Simulation summary

r2SCAN, for the best-conducting or the mean polarisation predicts that Ba₃CaPt (R3m) (remark: above a zero of ε1 at 0.23 eV that is too damped to count) has a lowest plasmon energy (best-conducting or mean polarization) of 6.62 eV.
r2SCAN, for the best-conducting or the mean polarisation gives CaScPd₂ (P4/mmm) (remark: above a zero of ε1 at 3.15 eV that is too damped to count) a lowest plasmon energy (best-conducting or mean polarization) of 10.27 eV.
PBEsol, for the best-conducting or the mean polarisation predicts that Li₂In₃ (P4/mmm) (wavelength: 532, thickness: 10) has a lowest plasmon energy (best-conducting or mean polarization) of 11.13 eV.
r2SCAN, for the best-conducting or the mean polarisation predicts that CaPd₂Ge₂ (I4/mmm) has a lowest plasmon energy (best-conducting or mean polarization) of 14.42 eV.
r2SCAN, for the best-conducting or the mean polarisation predicts that K₃Ba₅Cu₁₀Te₁₆ (P4mm) (wavelength: 555, thickness: 200) has a lowest plasmon energy (best-conducting or mean polarization) of 1.73 eV.
r2SCAN, for the best-conducting or the mean polarisation predicts that Mg₂AgZn₃ (P6₃/mmc) has a lowest plasmon energy (best-conducting or mean polarization) of 11.76 eV.
r2SCAN, for the best-conducting or the mean polarisation gives KW₂O₆ (P4/m) (wavelength: 633, thickness: 10) a lowest plasmon energy (best-conducting or mean polarization) of 2.12 eV.
PBEsol, for the best-conducting or the mean polarisation gives CsHg₂ (Imma) (wavelength: 555, thickness: 10) (remark: above a zero of ε1 at 1.70 eV that is too damped to count) a lowest plasmon energy (best-conducting or mean polarization) of 6.05 eV.
r2SCAN, for the best-conducting or the mean polarisation predicts that Ti₄CCl₄ (P3̄m1) has a lowest plasmon energy (best-conducting or mean polarization) of 8.28 eV.
r2SCAN+rVV10, for the best-conducting or the mean polarisation predicts that LiInI (C2/m) has a lowest plasmon energy (best-conducting or mean polarization) of 3.59 eV.
r2SCAN+rVV10, for the best-conducting or the mean polarisation gives In₁₁Ta₄F₂₄ (P1̄) (wavelength: 633, thickness: 10) a lowest plasmon energy (best-conducting or mean polarization) of 4.00 eV.
r2SCAN, for the best-conducting or the mean polarisation gives ScHfTi2N4 (P3m1) a lowest plasmon energy (best-conducting or mean polarization) of 2.60 eV.
r2SCAN, for the best-conducting or the mean polarisation gives CsMg₂Bi₂ (I4/mmm) (wavelength: 1550, thickness: 10) a lowest plasmon energy (best-conducting or mean polarization) of 3.80 eV.
PBEsol, for the best-conducting or the mean polarisation gives RhTe (Pm3̄m) (wavelength: 633, thickness: 10) a lowest plasmon energy (best-conducting or mean polarization) of 7.47 eV.
PBEsol, for the best-conducting or the mean polarisation gives ZnAl (P6₃/mmc) (wavelength: 633, thickness: 10) a lowest plasmon energy (best-conducting or mean polarization) of 14.87 eV.
r2SCAN+rVV10, for the best-conducting or the mean polarisation gives Lu₂BiThO₄ (P4/mmm) a lowest plasmon energy (best-conducting or mean polarization) of 2.07 eV.